Calculated properties

At the DFT (PBEsol) level, C1 N2 Nb1 V2 [Pm, #6] shows a unit cell volume (6 atoms) of 60.49 Å³.
According to BEEF-vdW, Mn1 O4 Pb2 [P4̄2₁c, #114] has a cell volume V (Z = 8) of 903.3 Å³.
According to optB86b-vdW, B1 YN has a unit-cell volume (8 atoms) of 116.3 Å³.
According to MACE-MPA-0 (machine-learned potential), S3 Sn2 Zn1 [P3m1, #156] has a volume of the unit cell (Z = 1) of 181.9 Å³.
According to r2SCAN+rVV10, In1 O3 Y1 [P6₃/mmc, #194] has a cell volume (10 atoms) of 140.3 Å³ and a volume per atom of 14.03 Å³.
At the r2SCAN meta-GGA level, Al1 Fe3 Si2 [P3̄m1, #164] shows a conventional cell volume (Z = 1) of 62.88 Å³ and a volume per atom of 10.48 Å³.
According to r2SCAN meta-GGA, ordered In₀.₅Ga₀.₅N [P4̄m2, #115] has a cell volume (4 atoms) of 53.68 Å³.
At the r2SCAN+rVV10 level, chalcopyrite CuGaTe₂ [I4̄2d, #122] shows a volume of the conventional unit cell of 430.4 Å³ and a number of formula units Z of 4.
At the PET-OMat-S (machine-learned potential) level, Ca2 La1 Y1 [P4mm, #99] shows a cell volume (Z = 1) of 153.1 Å³ and a volume per atom of 38.27 Å³.
At the DFT-LDA level, La1 Pt2 Ti1 Zn1 [I4̄m2, #119] shows a unit cell volume (10 atoms) of 187.8 Å³.
According to PET-OMat-S+D3(BJ) (machine-learned potential), Sb1 Se3 Si1 [R3̄, #148] has a cell volume V (hexagonal axes) of 767.3 Å³, a number of formula units Z of 6 and a volume per atom of 25.58 Å³.
According to DFT (PBE), Ag1 Te1 [Pbca, #61] has a unit cell volume (Z = 8) of 451.0 Å³ and a volume per atom of 28.19 Å³.
At the rev-vdW-DF2 level, As1 Cs2 Li2 [P3̄m1, #164] shows a volume of the conventional unit cell (Z = 1) of 194.7 Å³ and a volume per atom of 38.94 Å³.
According to DFT (PBEsol), ordered AlAs₀.₈Sb₀.₂ [R3m, #160] has a volume of the unit cell (hexagonal axes, 30 atoms) of 724.0 Å³.
At the r2SCAN meta-GGA level, W [Im-3m] shows a volume of the unit cell (2 atoms) of 31.94 Å³.
According to DFT (PBEsol), Al5 Cu1 Se8 [F4̄3m, #216] has a unit cell volume of 1157 Å³, a number of formula units Z of 4 and a volume per atom of 20.66 Å³.
At the DFT (PBEsol) level, Ga2 N6 Sc1 Y3 [Cm, #8] shows a conventional cell volume of 352.1 Å³ and a number of atoms in the cell of 24.
At the BEEF-vdW level, Au2 Ca1 Sn2 Sr1 [P3̄m1, #164] shows a unit cell volume of 161.3 Å³ and a number of formula units Z of 1.
At the r2SCAN meta-GGA level, C1 Ge3 [P2₁/m, #11] shows a volume of the unit cell of 140.1 Å³ and a number of formula units Z of 2.
According to r2SCAN meta-GGA, Co1 Zn3 [I4/mmm, #139] has a conventional cell volume (16 atoms) of 202.2 Å³.
According to DFT (PBEsol), post-perovskite MgGeO₃ has a unit cell volume of 184.2 Å³, a number of formula units Z of 4 and a volume per atom of 9.209 Å³.
According to r2SCAN+rVV10, Ag2 Cl4 Sn1 [I4₁/amd, #141] has a volume of the conventional unit cell (Z = 4) of 665.6 Å³.
At the r2SCAN meta-GGA level, Hf4 Ru7 Si6 [Im3̄m, #229] shows a unit cell volume of 510.3 Å³ and a number of formula units Z of 2.
According to mBEEF, Al1 As1 Ga2 N2 [Imm2, #44] has a unit cell volume (12 atoms) of 172.0 Å³.